We ran DFT (r2SCAN) on Co<sub>2</sub>Fe<sub>5</sub>Ni [I4/mmm, no. 139] and found that its volume of the unit cell is 183.8 Å³ and its number of formula units Z is 2. When HfMn<sub>2</sub>O<sub>6</sub>Sn [R3, no. 146] is calculated with DFT (PBE), the cell volume V (hexagonal axes, 30 atoms) is 363.5 Å³ and the volume per atom is 12.12 Å³. We ran hybrid DFT (HSE06) on C<sub>2</sub>InLiO<sub>6</sub> [C2/c, no. 15] and found that its unit-cell volume is 433.2 Å³ and its number of atoms in the cell is 40. When Y3SnC [Pm-3m] is calculated with DFT (r2SCAN), the cell volume V is 116.7 Å³ and the number of formula units Z is 1. We ran PBE+U on BaAgNi2F7 [Imma] and found that its unit cell volume (Z = 4) is 645.5 Å³ and its volume per atom is 14.67 Å³. We ran DFT (PBE) on CoLa<sub>4</sub>Zn [F-43m, no. 216] and found that its unit cell volume is 2687 Å³ and its number of formula units Z is 16. We ran DFT (PBEsol) on O<sub>2</sub>Rh [I4/m, no. 87] and found that its cell volume is 306.7 Å³ and its number of formula units Z is 8. We ran DFT (PBEsol) on SnTi<sub>3</sub> [Pm-3m, no. 221] and found that its conventional cell volume is 69.56 Å³, its number of atoms in the cell is 4 and its volume per atom is 17.39 Å³. We ran DFT (r2SCAN) on B<sub>9</sub>Ta<sub>2</sub> [P31m, no. 157] and found that its unit-cell volume (Z = 1) is 92.51 Å³. We ran GFN1-xTB (tight binding) on In2PAs [P-4m2] and found that its unit cell volume is 109.0 Å³ and its number of formula units Z is 1. When CaY7Ag2GeSi6As3 [Cm] is calculated with DFT (r2SCAN), the unit cell volume is 887.2 Å³ and the number of atoms in the cell is 40. We ran r²SCAN+rVV10 on CaCl<sub>3</sub>Tl [Pnma, no. 62] and found that its conventional cell volume is 569.0 Å³ and its number of formula units Z is 4. We ran DFT (r2SCAN) on Hf<sub>2</sub>N<sub>6</sub>Ti<sub>3</sub>Zr [C2/m, no. 12] and found that its volume of the conventional unit cell (Z = 2) is 256.0 Å³ and its volume per atom is 10.67 Å³. When S<sub>6</sub>TaTi<sub>2</sub> [C2/m, no. 12] is calculated with r²SCAN+rVV10, the conventional cell volume (Z = 2) is 348.6 Å³. We ran DFT (r2SCAN) on Hg<sub>8</sub>SeTe<sub>7</sub> [Pmm2, no. 25] and found that its cell volume is 557.1 Å³, its number of formula units Z is 1 and its volume per atom is 34.82 Å³. We ran DFT (r2SCAN) on GaO<sub>3</sub>Si [C2/c, no. 15] and found that its conventional cell volume is 446.8 Å³, its number of atoms in the cell is 40 and its volume per atom is 11.17 Å³. We ran DFT (PBEsol) on AgBaBi [P6<sub>3</sub>/mmc, no. 194] and found that its unit cell volume (Z = 2) is 191.8 Å³. We ran DFT (r2SCAN) on alpha-AgO<sub>3</sub>V [C2/c, no. 15] and found that its conventional cell volume (Z = 8) is 577.2 Å³ and its volume per atom is 14.43 Å³. When Mg4SeTe3 [P-4m2] is calculated with DFT (PBEsol), the volume of the unit cell is 251.4 Å³ and the number of formula units Z is 1. We ran PET-MAD-S 1.6 (machine-learned potential) on MgZn5Se2Te4 [P3m1] and found that its cell volume V is 328.0 Å³, its number of formula units Z is 1 and its volume per atom is 27.34 Å³. When D019 Fe<sub>3</sub>Sn [P6<sub>3</sub>/mmc, no. 194] is calculated with DFT (PBE), the unit cell volume (Z = 2) is 111.4 Å³. When NiRh<sub>2</sub> [Pmmn, no. 59] is calculated with r²SCAN+rVV10, the conventional cell volume is 76.34 Å³ and the number of formula units Z is 2. When Mo<sub>2</sub>S<sub>3</sub>Te<sub>3</sub>Zr [P3m1, no. 156] is calculated with r²SCAN+rVV10, the unit-cell volume is 207.7 Å³ and the number of atoms in the cell is 9. When CuNb<sub>2</sub>Ti [P4mm, no. 99] is calculated with PET-MAD-S 1.6 (machine-learned potential), the volume of the conventional unit cell is 64.53 Å³ and the number of formula units Z is 1. When I<sub>6</sub>MnTl<sub>2</sub> [P4/mnc, no. 128] is calculated with r²SCAN+U, the volume of the unit cell (Z = 2) is 684.4 Å³. We ran r²SCAN+U on Ni2NbO5 [P2] and found that its unit-cell volume is 692.5 Å³ and its number of atoms in the cell is 64. When AlGa<sub>2</sub>N<sub>3</sub> [Cmc2<sub>1</sub>, no. 36] is calculated with DFT (r2SCAN), the volume of the conventional unit cell (24 atoms) is 265.0 Å³ and the volume per atom is 11.04 Å³. We ran PET-OMat-S (machine-learned potential) on CdMg<sub>2</sub>Se<sub>5</sub>Zn<sub>2</sub> [R3m, no. 160] and found that its volume of the conventional unit cell (hexagonal axes, 30 atoms) is 784.9 Å³. When GaO<sub>6</sub>Tb<sub>3</sub> [Cmc2<sub>1</sub>, no. 36] is calculated with DFT (r2SCAN), the unit cell volume (Z = 4) is 536.8 Å³. We ran DFT (PBEsol) on Cd<sub>4</sub>Mg<sub>2</sub>SSe<sub>5</sub> [P1, no. 1] and found that its unit-cell volume is 321.9 Å³ and its number of atoms in the cell is 12. When Al<sub>2</sub>Ga<sub>3</sub>Zr<sub>3</sub> [Pmmm, no. 47] is calculated with DFT (r2SCAN), the unit cell volume (Z = 1) is 145.1 Å³. We ran r²SCAN+rVV10 on FeNi<sub>2</sub>O<sub>6</sub>Ta [R3, no. 146] and found that its volume of the conventional unit cell (hexagonal axes, 30 atoms) is 307.8 Å³ and its volume per atom is 10.26 Å³.